Calculated properties

MgMnP4O12 [No. 15] by r²SCAN+U => V/N 12.3 Å³ per atom
Ca6Ag2AuN [No. 14] by r²SCAN => Drude plasma energy ħΩ_p 1.39 eV, RMS Fermi velocity 2.60 ×10⁵ m/s, resistivity–mean free path product (ρλ) 70.8 ×10⁻¹⁶ Ω m², minimum unscreened plasma frequency 1.28 eV, largest principal plasma frequency 1.50 eV, resistivity–mean free path product along the best axis 61.6 ×10⁻¹⁶ Ω m²
CsNdNb2O7 [No. 123] by r²SCAN => Nb–O nearest-neighbor distance 1.78 Å, Nd–O nearest-neighbor distance 2.65 Å, Cs–O nearest-neighbor distance 3.21 Å
TiV2S6 [No. 12] by r²SCAN+rVV10 => magnetic moment at the Ti site 0.08 Bohr magnetons, magnetic moment at the V site 1.04 Bohr magnetons
wurtzite gallium(III) phosphide [No. 186], 300 K by r²SCAN => phonon frequency below which 50% of the heat is carried 66 cm⁻¹, phonon frequency below which 90% of the heat is carried 113 cm⁻¹
Co3Rh [P63/mmc] by r²SCAN => width of the hyperbolic region 0.00 eV, mean interband ε″ (800–2500 nm) 37
Na6SbO5I [F-43m] by r²SCAN => energy above hull (E_hull) 58 meV atom⁻¹, E_coh 3.50 eV atom⁻¹, mass density 3.28 g/cc, ΔHf (incl. SOC) -1.616 eV atom⁻¹
crystalline Hf3Pd/a-Al2O3 by r²SCAN (remark: a learned potential made the glass) => work function Φ of the detached electrode 3.798 eV, unrelaxed W_sep 3.955 J m-2
UCoAl4 [No. 189] by r²SCAN => mass density 6.81 g/cc
Zr10Ga6C [No. 162] by r²SCAN => partial DOS of Zr 4d states at EF per eV and Zr atom 1.04, partial DOS of Ga 4s states at EF per eV and Ga atom 0.016, partial DOS of Ga 4p states at EF per eV and Ga atom 0.26, partial DOS of C 2p states at EF per eV and C atom 0.16
BaY2(O2)F6 [C2/m] by r²SCAN+rVV10 => V/N 14.7 Å³ per atom
CdMg2O3 [No. 156] by MACE-MPA-0 (machine-learned potential) => lowest zone-center optical phonon frequency (negative if imaginary) 67.37 cm⁻¹
MoW3S8 [No. 44], -1.5% [100] uniaxial strain, lateral dimensions fixed by GFN1-xTB (tight binding) => directional harmonic mean hole mass ⟨1/mh*⟩⁻¹ 1.014 mₑ
KAg2RhF6 [No. 148], keeping the RbAg2RhF6 lattice by GGA-PBEsol => total (electronic + ionic) dielectric constant 7.4
LaMgCuSi2 [No. 119] by r²SCAN => maximum ρλ over the transport axes 29.6 ×10⁻¹⁶ Ω m²
BaRuF6 [No. 2] by r²SCAN shifted to the HSE06 gap => principal refractive index at 589 nm (39° from b) 1.67, refractive index at 12° from [001] at a wavelength of 589 nm 1.69, principal refractive index at 589 nm (53° from b) 1.72
Sr2Zn3InAl4 [No. 115], neutral aluminum vacancy (site 3 of 3), 30-site supercell by r²SCAN => near-Fermi-level density of states (DOS, window half-width ≈ 0.4 eV) 0.352 states/eV per atom
BaMgAuZn2 [No. 44] by r²SCAN => real part of the dielectric constant at a wavelength of 633 nm -13, imaginary part of the dielectric constant at a wavelength of 633 nm 9.6
Pb2FeNbO6 [Fm-3m] by r²SCAN (remark: not the ground state) => ΔEf -1.98 eV atom⁻¹
CrPSe3S [No. 12], 600 K by r²SCAN+rVV10 => median phonon group velocity (heat-carrying modes, κ_max direction) 2.1 km/s, τ_median of heat carriers along the axis of largest κ 12 ps
Ca4Hf4O11 [No. 6], conduction electrons by r²SCAN + SOC (remark: The undoped crystal's own electrons and holes change the coefficient by 10 μV/K or more up to 10¹⁸ per cm³ at 900 K, and the second set's often at heavier doping and lower temperature too. Those values hang on the gap, and on giving electrons and holes the same relaxation time. r2SCAN usually makes a gap too narrow. HSE06 gives these bands a gap of 1.52 eV) => maximum power factor divided by relaxation time at 300 K 5.4 ×10¹⁰ W/(m K² s), maximum power factor divided by relaxation time at 600 K 15 ×10¹⁰ W/(m K² s), maximum power factor divided by relaxation time at 900 K 25 ×10¹⁰ W/(m K² s)
ZrNb2N3 [P-6m2], neutral Nb-on-Zr antisite, 48-atom cell by HSE => near-Fermi-level density of states (DOS, window half-width ≈ 0.4 eV) 0.236 states/eV per atom
Cs2PuI2Cl4 [No. 12] by r²SCAN+U => Pu-site μ_spin magnitude (incl. SOC) 3.74 Bohr magnetons
C11H10Cl2N2NiO [No. 2] by r²SCAN+rVV10 shifted to the HSE06 gap => calculated energy difference ΔE (absorption onset minus band gap) 0.59 eV, direct-transition absorption onset at α = 10 × 10⁴ cm⁻¹ 4.29 eV, direct absorption coefficient at 589 nm 0.00 per μm, ideal solar cell efficiency η (thickness L = 0.5 μm, direct absorption) 3.9 %